Simulation summary

We ran r2SCAN+D3(BJ)-ATM on the (010) facet of orthorhombic Ag2AsS3 in Imm2 (5.7 Å film) (remark: doubtful: it includes the strain energy of another functional's geometry) and found that its surface formation energy is 0.37 J/m2. We ran r2SCAN meta-GGA on cubic La3Co4Ge4 in I-43m and found that its La 5d PDOS at EF (states/eV/La atom) is 0.43, its La 4f PDOS at EF (states/eV/La atom) is 0.071, its Co 3d PDOS at EF (states/eV/Co atom) is 0.54, its Ge 4s PDOS at EF (states/eV/Ge atom) is 0.015 and its Ge 4p PDOS at EF (states/eV/Ge atom) is 0.20. When orthorhombic Ag2GaSbS4 in Pmn21 is calculated with r2SCAN meta-GGA, the r.m.s. amplitude of vibration of silver parallel to the a axis at 298 K is 0.165 Å, the rms displacement of Ag along the b axis at 298 K is 0.182 Å, the u_rms,∥c(Ag, 298 K) is 0.167 Å, the r.m.s. amplitude of vibration of gallium parallel to the a axis at 298 K is 0.099 Å, the rms displacement of Ga along the b axis at 298 K is 0.123 Å and the u_rms,∥c(Ga, 298 K) is 0.119 Å. When the (0001) facet of trigonal Mg4Rh2Ag3 in P-3m1 (8.4 Å film) is calculated with r2SCAN meta-GGA, the calculated energy band gap is 0.00 eV. We ran r2SCAN meta-GGA on fluorite protactinium dioxide and found that its optical reflectivity R at 450 nm is 4 %, its optical reflectivity R at 550 nm is 33 %, its optical reflectivity R at 633 nm is 30 % and its optical reflectivity R at 650 nm is 49 %. We ran r2SCAN+rVV10 on amorphous germanium-tellurium-selenium (23 at.% Ge, 9 at.% Te and 68 at.% Se) (remark: a learned potential made the glass) and found that its harmonic specific heat at 100 K is 0.210 J/g·K, its harmonic specific heat at 150 K is 0.251 J/g·K, its harmonic specific heat at 200 K is 0.271 J/g·K, its harmonic specific heat at 250 K is 0.282 J/g·K, its harmonic specific heat at room temperature is 0.288 J/g·K and its harmonic specific heat at 400 K is 0.295 J/g·K. We ran r2SCAN meta-GGA on orthorhombic K2MgCl3F in Immm and found that its average volume per atom is 23.0 Å³ per atom. When LaPrI6 in Amm2 is calculated with r2SCAN+rVV10 (remark: 4f levels left out), the E_hull is 1 meV per atom, the ρ_calc is 5.58 g/cm^3 and the ΔEf with SOC is -1.700 eV atom⁻¹. When monoclinic CaMg3Si4O12 in C2 is calculated with r2SCAN meta-GGA (remark: signs depend on the cell's orientation), the linear electro-optic coefficient r41 is -0.20 pm/V and the linear electro-optic coefficient r52 is -0.08 pm/V. When orthorhombic (ClO2)NbF6 in Pmmn is calculated with r2SCAN+rVV10, the Nb 4d orbital occupancy per atom is 2.2, the VBM-referenced center of mass of the occupied Nb 4d partial DOS is -2.91 eV, the Cl 3p orbital occupancy per atom is 2.6, the VBM-referenced center of mass of the occupied Cl 3p partial DOS is -6.44 eV, the O 2p orbital occupancy per atom is 4.3 and the VBM-referenced center of mass of the occupied O 2p partial DOS is -2.92 eV. When monoclinic Ca2Y3S6 in C2/m is calculated with r2SCAN meta-GGA, the plasma frequency is 2.79 eV, the rms band velocity at the Fermi level is 5.51 ×10⁵ m/s, the product of resistivity and mean free path is 35.3 ×10⁻¹⁶ Ω m², the lowest Drude plasma frequency is 2.55 eV, the ωp,max is 2.96 eV and the resistivity scaling figure of merit ρλ for the best axis is 31.7 ×10⁻¹⁶ Ω m². We ran r2SCAN+rVV10 on orthorhombic barium thioaluminate in Cccm and found that its root-mean-square displacement of Ba along one axis at 0 K is 0.042 Å, its root-mean-square displacement of Al along one axis at 0 K is 0.053 Å and its root-mean-square displacement of S along one axis at 0 K is 0.054 Å. We ran r2SCAN meta-GGA on monoclinic LiHoO2 in P21/c (at 300 K) and found that its third-order anharmonic force in classically sampled thermal configurations as a percent of the harmonic force is 17, its four-phonon scattering as a percentage of all scattering of heat-carrying phonons is 4 and its Wigner coherence term as a percentage of total κL is 6. When orthorhombic HoWC2 in Pnma is calculated with r2SCAN meta-GGA, the density of states at the Fermi energy is 0.28 per eV per atom. When monoclinic Y2Nb2C3 in C2/m is calculated with MACE-MPA-0 (machine-learned potential), the VRH shear modulus G is 76.63 GPa, the polycrystalline Young's modulus (Hill) is 190.3 GPa, the Poisson's ratio (Voigt–Reuss–Hill average) is 0.242, the speed of sound (longitudinal, polycrystalline) is 6.117 km s⁻¹, the speed of sound (shear waves, polycrystal) is 3.570 km s⁻¹ and the elastic Debye temperature θD is 470.1 K. We ran r2SCAN+D3(BJ) on trigonal Nb3TeBr7 in P3m1 and found that its formation energy is -1.25 eV atom⁻¹. When hexagonal Zr6PtAl2 in P-62m is calculated with r2SCAN meta-GGA (remark: without LO-TO splitting), the maximum zone-center phonon frequency (no LO-TO splitting) is 308 cm^-1. When monoclinic Y4Fe4In in C2/m is calculated with r2SCAN meta-GGA, the elastic modulus c11 is 90.6 GPa, the elastic modulus c12 is 46.3 GPa, the elastic modulus c13 is 41.3 GPa, the elastic modulus c22 is 115 GPa, the elastic modulus c23 is 54.9 GPa and the elastic modulus c33 is 95.9 GPa. We ran PET-OMat-S (machine-learned potential) on tetragonal Ti2MoSi2 in P4/mbm (remark: without LO-TO splitting) and found that its maximum zone-center phonon frequency (no LO-TO splitting) is 472 cm^-1. We ran r2SCAN+rVV10 on tetragonal YInBi2 in P4/mmm and found that its avg. Bader vol. (Y) is 17.8 Å3, its avg. Bader vol. (In) is 26.2 Å3 and its avg. Bader vol. (Bi) is 33.8 Å3. When hexagonal Ti4GeB4N in P63/mmc is calculated with r2SCAN meta-GGA, the phonon-limited resistivity at room temperature along the most conductive direction (r2SCAN) is 53.53 micro-ohm cm, the resistivity anisotropy ρ_max/ρ_min (r2SCAN) is 1.20, the phonon-limited resistivity at 77 K from the Ziman formula (r2SCAN) is 3.50 micro-ohm cm, the phonon-limited TCR at room temperature is 0.465 % per K, the Drude relaxation time at room temperature (r2SCAN) is 12.4 fs and the Drude plasma frequency calculated with r2SCAN is 2.64 eV. We ran r2SCAN+rVV10 on R3m MoS2(0001) on Pbcm PbO(100) and found that its ideal work of separation is 0.35 J/m2, its shortest nearest-neighbor distance across the interface is 3.61 Å and its interfacial dipole energy is 0.35 eV. When NaCuF3 in P21/c is calculated with r2SCAN meta-GGA (remark: without LO-TO splitting), the maximum zone-center phonon frequency (no LO-TO splitting) is 517 cm^-1. Experimentally, NbSbO4 (Pna21) has a refractive index of 2.4588 (stibiocolumbite, at 589 nm, greatest principal value, natural mineral, may contain Ta). We ran r2SCANh, of the electrons alone, at long wavelengths on stibiocolumbite (NbSbO4) and found that its birefringence magnitude is 0.032 and its refractive index is 2.295. We ran r2SCAN meta-GGA on hexagonal Ta6FeP2 in P-62m (+3.38% shear strain between [1-100] and [11-20]) and found that its average nearest-neighbour interatomic distance is 2.545 Å, its minimum distance from Fe to its nearest neighbors is 2.420 Å and its maximum first-shell bond length around iron is 2.452 Å. We ran r2SCAN meta-GGA on cubic MnPd7 in Fm-3m and found that its mean on-site force constant Φii of Mn is 89 N/m and its mean on-site force constant Φii of Pd is 140 N/m. When monoclinic BaSrY2S5 in P21/m is calculated with r2SCAN meta-GGA, the ρ_calc is 3.95 g/cm^3, the energy relative to competing phases is 25 meV per atom and the atomization energy per atom is 5.44 eV atom⁻¹. We ran HSE06 hybrid DFT on Si(i) in thortveitite-type indium disilicate (remark: further charges may be stable) and found that its E(4+/2+) - E_VBM is 2.68 eV, its E_CBM - E(4+/2+) is 2.03 eV, its E(2+/0) - E_VBM is 3.91 eV and its E_CBM - E(2+/0) is 0.80 eV. We ran r2SCAN with HSE06 band edges on Li on Zn's site in MgZnO2 in Pmc21 (in the growth that favours it most) (remark: further charges may be stable) and found that its formation energy at the VBM for charge state +1 is 1.96 eV, its formation energy at the VBM for charge state 0 is 1.61 eV and its formation energy at the VBM for charge state -1 is 2.82 eV. We ran r2SCAN+U+rVV10 on KCuFe2Cl8 in P-3 and found that its total magnetic moment per atom is 0.00 μ_B/atom. We ran r2SCAN meta-GGA on cubic Zr3Co4Al8 in Fm-3m and found that its ρ_calc is 5.51 g/cm^3, its energy relative to competing phases is 7 meV per atom, its atomization energy per atom is 4.87 eV atom⁻¹ and its electronic DOS g(EF) is 0.36 per eV per atom. We ran HSE06 hybrid DFT on Cr(Mg) in brannerite-type magnesium metavanadate in C2/m (remark: further charges may be stable) and found that its E(4+/+) - E_VBM is 0.75 eV, its E_CBM - E(4+/+) is 3.41 eV, its E(+/0) - E_VBM is 3.22 eV, its E_CBM - E(+/0) is 0.94 eV, its E(0/-) - E_VBM is 3.61 eV and its E_CBM - E(0/-) is 0.54 eV.